Simulation summary

SrMn6As4 [P-6m2, no. 187] by HSE06 hybrid DFT → theoretical Eg 0.1 eV
strontium scandate (SrSc2O4) [Fd-3m, no. 227] by r2SCAN meta-GGA → static dielectric constant κ 19
Pb3Sn2BeTe6 [C2/m, no. 12] by DFT (PBEsol) → volume 30 Å^3/atom
La3ZnSi2 [Pnma, no. 62] by r2SCAN meta-GGA → plasma energy ħω_p 1.28 eV, rms Fermi velocity ⟨v_F²⟩^(1/2) 1.86 ×10⁵ m/s, resistivity–mean free path product (ρλ) 63.0 ×10⁻¹⁶ Ω m², lowest free-carrier plasma energy 0.88 eV, ωp,max 1.44 eV, product of bulk resistivity and mean free path (ρ0λ) along the optimal axis 48.5 ×10⁻¹⁶ Ω m²
InAl3AsSb3 [Cm, no. 8], at 3 GPa by PET-OMat-S (machine-learned potential) → lowest optical phonon frequency at Γ (imaginary shown as negative) 27.88 1/cm
HfNb2Fe [Cmcm, no. 63] by r2SCAN meta-GGA → Nb–Fe nearest-neighbor distance 2.46 Å, Hf–Fe nearest-neighbor distance 2.64 Å
NaSn2P2 [R-3m, no. 166] by vdW-DF3-opt2 (remark: with most of the surface rearranged) → crystal elongation from the Wulff construction 1, flatness of the crystal's equilibrium form 1.04, Wulff area ratio A_{hkl}/A_total for the dominant form 27 %, mean surface energy of the equilibrium morphology 0.64 J/m², formation energy of a 5-nanometer particle -0.130 eV per atom, particle sphericity from the Wulff construction 0.96
LaP(100) with a Mo2GaC(0001) overlayer by r2SCAN+rVV10 with HSE06 band edges (remark: this method failed a lab check: a barrier's change between two metals on one substrate) → ΦBn -0.500 eV, ΦBp 0.574 eV
MnSc2TiO6 [R3, no. 146] by r2SCAN+U → elastic modulus c11 312 GPa, elastic modulus c12 157 GPa, elastic modulus c13 108 GPa, elastic modulus c33 251 GPa, elastic modulus c44 71.8 GPa, elastic modulus c14 14.2 GPa
C18H22Br4Hg2S2 [P-1, no. 2] by r2SCAN+rVV10 → energy separation between the two highest valence bands 0.02 eV
Ti2Pt3S4Se6 [P3m1] by rev-vdW-DF2 → ΔEf -0.8 eV per atom
Na5Tb4Si4O16F [I-4, no. 82] by r2SCAN meta-GGA → Vzz(Si) 1.19 ×10²¹ V/m², η of the EFG at Si 0.26, Vzz(F) -4.02 ×10²¹ V/m², η of the EFG at F 0.00
TbCoH6 [R-3m, no. 166] by r2SCAN meta-GGA → Co–H nearest-neighbor distance 1.50 Å, Tb–H nearest-neighbor distance 2.38 Å
AlSb [F-43m], electrons by HSE06+SOC → Seebeck coefficient at 300 K and a carrier concentration of 1e+18 cm⁻³ -520 μV/K, Seebeck coefficient at 300 K and a carrier concentration of 1e+19 cm⁻³ -324 μV/K, Seebeck coefficient at 300 K and a carrier concentration of 1e+20 cm⁻³ -141 μV/K, Seebeck coefficient at 300 K and a carrier concentration of 1e+21 cm⁻³ -56 μV/K
Mg4In4Ga [I4/mmm, no. 139] by r2SCAN meta-GGA → real part of the dielectric constant at a wavelength of 633 nm -39, imaginary part of the relative permittivity at 633 nm 26
C6H3B3F9K3 [P-1, no. 2], (001) facet, F-terminated, with F and B beneath by r2SCAN+rVV10 → directionally averaged tensile surface stress 0.2 N/m